With r2SCAN with spin–orbit coupling, we obtain for electrons in K2B12H12 (Fm-3) a largest ratio of power factor to scattering time at 300 K of 3.1 ×10¹⁰ W/(m K² s), a largest ratio of power factor to scattering time at 600 K of 8.4 ×10¹⁰ W/(m K² s) and a largest ratio of power factor to scattering time at 900 K of 15 ×10¹⁰ W/(m K² s).
With r2SCAN+rVV10, we obtain for C₈H₁₂HgN₂S₂ (No. 15) a ⟨q_Bader⟩(N) of -1.11 e, a ⟨q_Bader⟩(H) of 0.16 e, a ⟨q_Bader⟩(Hg) of 0.59 e, a ⟨q_Bader⟩(C) of 0.03 e and a ⟨q_Bader⟩(S) of -0.27 e.
With r2SCAN+U, we obtain for NiBa₂F₆ (No. 64) a magnetic moment at the Ni site of 1.71 μB. When NiBa2F6 (tetragonal, I4/mmm) is measured, the ordered moment is 1.9 μB (for Ni, 4.2 K).
Calculations on Zn₂AuSc₃ (No. 123) with DFT-r2SCAN yield an interband ε2 at 0.5 eV of 45, an interband ε2 at 0.75 eV of 32, an interband ε2 at 1 eV of 19, an interband ε2 at 1.25 eV of 15, an interband ε2 at 1.5 eV of 16 and an interband ε2 at 2 eV of 14.
With r2SCAN+rVV10, we obtain for YGdRb₂Se₄ (No. 164) a DOS effective mass md* of the conduction band of 1.2 m_0, a CB effective density of states at 300 K of 3.1e+19 cm^-3, a CB1–CB2 separation within the CBM spin channel of 0.03 eV, a hole effective mass mp* of 0.95 m_0, a DOS effective mass m*_DOS (holes) of 2.8 m_0 and an effective density of states at the valence band edge at 300 K of 1.2e+20 cm^-3.
Calculations on LaPd6Au6 (Immm) with DFT-r2SCAN yield a formation enthalpy of -0.3 eV atom⁻¹.
Calculations on C6H6CeNO8S (P-1) with DFT-HSE06 yield a calculated minimum direct band gap of 2.82 eV.
With r2SCAN+rVV10, we obtain for cubic Au(111) grown on trigonal BeF₂(101̄0) a shortest nearest-neighbour distance across the interface of 2.65 Å and an interface dipole barrier of -0.832 eV.
With r2SCAN+rVV10, we obtain for C₁₀H₆N₂O₄ (No. 2) a shortest C–H bond length of 1.08 Å, a shortest O–N bond length of 1.22 Å and a nearest-neighbour C–C distance of 1.37 Å.
With DFT-r2SCAN, we obtain for Al₂Hf₃N (No. 213) a main component Vzz of the EFG tensor at Hf of 22.2 ×10²¹ V/m², an EFG asymmetry parameter η at the Hf site of 0.75, a Hf NQCC (absolute value) of 1809 MHz, a highest-frequency Hf NQR line of 365 MHz, a main component Vzz of the EFG tensor at Al of -1.62 ×10²¹ V/m² and an EFG asymmetry parameter η at the Al site of 0.00.
With evGW0@PBEsol, we obtain for CdZnLi₂Rb₂Se₄ (No. 21) a calculated bandgap of 3.0 eV.
Calculations on CeSF (No. 129) with DFT-r2SCAN yield a convex hull distance ΔE_hull of 0.0 meV atom⁻¹, an atomisation energy per atom of 5.96 eV atom⁻¹ and a theoretical density of 5.72 g/cm³. In experiments on CeSF (P4/nmm), the density is 5.678 g/cm³ (tetragonal PbFCl type, X-ray density).